DFT results

- chalcopyrite LiInSe2: r2SCAN volume of the conventional unit cell (16 atoms) 421.2 Å³
- CaMnF6 (calcium manganese fluoride) (space group R-3, no. 148): r2SCAN (remark: doubtful: two programs disagree under PBEsol) volume of the conventional unit cell (hexagonal axes, 24 atoms) 331.8 Å³
- W5Si2B (space group I4/mcm, no. 140): r2SCAN volume of the conventional unit cell (Z = 4) 432.3 Å³, volume per atom 13.51 Å³
- SrCoZnGa2 (space group P4/mmm): r2SCAN volume of the conventional unit cell 97.97 Å³, number of atoms in the cell 5
- K2AuCoO4 (potassium gold cobalt oxide) (space group Pm, no. 6): r2SCANh volume of the conventional unit cell (8 atoms) 145.0 Å³
- P (space group Pm-3m, no. 221): r2SCAN+D3(BJ) volume of the conventional unit cell 14.11 Å³, number of atoms in the cell 1, volume per atom 14.11 Å³
- SnZnTe2 (space group P3m1): LDA volume of the conventional unit cell 249.5 Å³, number of formula units Z 2, volume per atom 31.19 Å³
- MgO (magnesium oxide): LDA volume of the conventional unit cell 73.80 Å³, number of formula units Z 4
- AgAuAl2 (space group P4mm): r2SCAN volume of the conventional unit cell (Z = 1) 66.15 Å³, volume per atom 16.54 Å³
- K2MnO3 (potassium manganese oxide) (space group Imma, no. 74): r2SCAN+U volume of the conventional unit cell 379.0 Å³, number of formula units Z 4
- rutile-type RuO2: r2SCAN volume of the conventional unit cell 62.34 Å³, number of atoms in the cell 6
- Hf4N3 (space group R-3m): r2SCAN volume of the conventional unit cell (hexagonal axes, Z = 3) 277.8 Å³